When La3Ag2 (I4/mmm) is calculated with DFT (r2SCAN) (remark: metallic, and in good metals electrons carry most of the heat), the B/G is 1.98, the speed of sound (longitudinal) is 3.06 km/s, the transverse sound velocity is 1.68 km/s, the average sound velocity is 1.87 km/s, the θ_Debye is 180 K and the theoretical minimum κL is 0.37 W/(m·K).

We ran DFT (r2SCAN) on Sr6ZnRu2O12 (C2/m) and found that its B/G is 1.93, its speed of sound (longitudinal) is 6.10 km/s, its transverse sound velocity is 3.38 km/s, its average sound velocity is 3.77 km/s, its θ_Debye is 467 K and its theoretical minimum κL is 1.2 W/(m·K).

When Nb5Mn4P4 (I4/m) is calculated with DFT (r2SCAN) (remark: metallic, and in good metals electrons carry most of the heat), the B/G is 1.63, the speed of sound (longitudinal) is 6.72 km/s, the transverse sound velocity is 3.90 km/s, the average sound velocity is 4.33 km/s, the θ_Debye is 538 K and the theoretical minimum κL is 1.4 W/(m·K).

When Mg5MnPt6 (Immm) is calculated with DFT (r2SCAN) (remark: metallic, and in good metals electrons carry most of the heat), the B/G is 2.14, the speed of sound (longitudinal) is 4.38 km/s, the transverse sound velocity is 2.35 km/s, the average sound velocity is 2.62 km/s, the θ_Debye is 314 K and the theoretical minimum κL is 0.82 W/(m·K).

We ran DFT (r2SCAN) on Rh6IrCu (P4/mmm) (remark: metallic, and in good metals electrons carry most of the heat) and found that its B/G is 1.95, its speed of sound (longitudinal) is 5.86 km/s, its transverse sound velocity is 3.23 km/s, its average sound velocity is 3.60 km/s, its θ_Debye is 450 K and its theoretical minimum κL is 1.2 W/(m·K).

When SrCa4InAl5 (P-6m2) is calculated with DFT (r2SCAN) (remark: metallic, and in good metals electrons carry most of the heat), the B/G is 1.71, the speed of sound (longitudinal) is 5.10 km/s, the transverse sound velocity is 2.92 km/s, the average sound velocity is 3.25 km/s, the θ_Debye is 325 K and the theoretical minimum κL is 0.69 W/(m·K).

We ran DFT (r2SCAN) on HoAsSe (Pnma) (remark: metallic, and in good metals electrons carry most of the heat) and found that its B/G is 1.50, its speed of sound (longitudinal) is 4.40 km/s, its transverse sound velocity is 2.62 km/s, its average sound velocity is 2.90 km/s, its θ_Debye is 308 K and its theoretical minimum κL is 0.68 W/(m·K).

When BaRh2Si2 (P21/c) is calculated with DFT (r2SCAN) (remark: metallic, and in good metals electrons carry most of the heat), the B/G is 2.51, the speed of sound (longitudinal) is 5.11 km/s, the transverse sound velocity is 2.61 km/s, the average sound velocity is 2.92 km/s, the θ_Debye is 318 K and the theoretical minimum κL is 0.77 W/(m·K).

When C16H18Cu3N2O18P4 (P-1) is calculated with r2SCAN+rVV10, the B/G is 2.02, the speed of sound (longitudinal) is 4.59 km/s, the transverse sound velocity is 2.51 km/s, the average sound velocity is 2.80 km/s, the θ_Debye is 390 K and the theoretical minimum κL is 1.2 W/(m·K).

When NiAu2(NH3)2(CN)4 (C2/c) is calculated with r2SCAN+rVV10, the B/G is 2.19, the speed of sound (longitudinal) is 3.38 km/s, the transverse sound velocity is 1.80 km/s, the average sound velocity is 2.01 km/s, the θ_Debye is 253 K and the theoretical minimum κL is 0.69 W/(m·K).

We ran DFT (r2SCAN) on BaCa2Ga2 (C2/m) (remark: metallic, and in good metals electrons carry most of the heat) and found that its B/G is 1.72, its speed of sound (longitudinal) is 3.71 km/s, its transverse sound velocity is 2.12 km/s, its average sound velocity is 2.36 km/s, its θ_Debye is 216 K and its theoretical minimum κL is 0.42 W/(m·K).

When Ba5Pd2Au (I4/mcm) is calculated with DFT (r2SCAN) (remark: metallic, and in good metals electrons carry most of the heat), the B/G is 3.07, the speed of sound (longitudinal) is 2.35 km/s, the transverse sound velocity is 1.12 km/s, the average sound velocity is 1.26 km/s, the θ_Debye is 113 K and the theoretical minimum κL is 0.23 W/(m·K).

We ran DFT (r2SCAN) on Ti2FeCoSb2 (R3m) (remark: metallic, and in good metals electrons carry most of the heat) and found that its B/G is 1.80, its speed of sound (longitudinal) is 5.55 km/s, its transverse sound velocity is 3.13 km/s, its average sound velocity is 3.49 km/s, its θ_Debye is 402 K and its theoretical minimum κL is 0.98 W/(m·K).

We ran r2SCAN+U on KNi(CO3)2 (R-3) (remark: metallic, and in good metals electrons carry most of the heat) and found that its B/G is 2.01, its speed of sound (longitudinal) is 5.40 km/s, its transverse sound velocity is 2.95 km/s, its average sound velocity is 3.29 km/s, its θ_Debye is 426 K and its theoretical minimum κL is 1.2 W/(m·K).

When NiTi6N4 (Cmcm) is calculated with DFT (r2SCAN) (remark: metallic, and in good metals electrons carry most of the heat), the B/G is 1.69, the speed of sound (longitudinal) is 8.74 km/s, the transverse sound velocity is 5.03 km/s, the average sound velocity is 5.58 km/s, the θ_Debye is 749 K and the theoretical minimum κL is 2.1 W/(m·K).

We ran r2SCAN+rVV10 on Ba3V2Se3S4 (P63) and found that its B/G is 2.25, its speed of sound (longitudinal) is 3.58 km/s, its transverse sound velocity is 1.89 km/s, its average sound velocity is 2.11 km/s, its θ_Debye is 209 K and its theoretical minimum κL is 0.45 W/(m·K).

When Ca2SnBi6 (C2/m) is calculated with r2SCAN+rVV10 (remark: metallic, and in good metals electrons carry most of the heat), the B/G is 2.25, the speed of sound (longitudinal) is 2.61 km/s, the transverse sound velocity is 1.38 km/s, the average sound velocity is 1.54 km/s, the θ_Debye is 146 K and the theoretical minimum κL is 0.30 W/(m·K).

We ran DFT (r2SCAN) on Na4ZrMo4O16 (I41/a) and found that its B/G is 2.53, its speed of sound (longitudinal) is 4.64 km/s, its transverse sound velocity is 2.36 km/s, its average sound velocity is 2.65 km/s, its θ_Debye is 325 K and its theoretical minimum κL is 0.89 W/(m·K).

We ran DFT (r2SCAN) on Sc2Ni3Pt3 (Pmmm) (remark: metallic, and in good metals electrons carry most of the heat) and found that its B/G is 1.99, its speed of sound (longitudinal) is 5.02 km/s, its transverse sound velocity is 2.75 km/s, its average sound velocity is 3.07 km/s, its θ_Debye is 377 K and its theoretical minimum κL is 1.0 W/(m·K).

We ran DFT (r2SCAN) on Zr2ZnSb3 (P-4m2) (remark: metallic, and in good metals electrons carry most of the heat) and found that its B/G is 1.75, its speed of sound (longitudinal) is 4.69 km/s, its transverse sound velocity is 2.67 km/s, its average sound velocity is 2.97 km/s, its θ_Debye is 313 K and its theoretical minimum κL is 0.70 W/(m·K).

When AgCoF3 (C2/m) is calculated with r2SCAN+U, the B/G is 4.88, the speed of sound (longitudinal) is 4.00 km/s, the transverse sound velocity is 1.60 km/s, the average sound velocity is 1.82 km/s, the θ_Debye is 228 K and the theoretical minimum κL is 0.71 W/(m·K).

We ran r2SCAN+U on BiFe2ScO6 (R3) and found that its B/G is 2.28, its speed of sound (longitudinal) is 6.22 km/s, its transverse sound velocity is 3.27 km/s, its average sound velocity is 3.66 km/s, its θ_Debye is 480 K and its theoretical minimum κL is 1.4 W/(m·K).

When Ag(O2)F (C2221) is calculated with DFT (r2SCAN), the B/G is 3.88, the speed of sound (longitudinal) is 2.65 km/s, the transverse sound velocity is 1.16 km/s, the average sound velocity is 1.31 km/s, the θ_Debye is 160 K and the theoretical minimum κL is 0.47 W/(m·K).

When TiMo2 (I4/mmm) is calculated with DFT (r2SCAN) (remark: metallic, and in good metals electrons carry most of the heat), the B/G is 2.32, the speed of sound (longitudinal) is 6.16 km/s, the transverse sound velocity is 3.22 km/s, the average sound velocity is 3.60 km/s, the θ_Debye is 429 K and the theoretical minimum κL is 1.1 W/(m·K).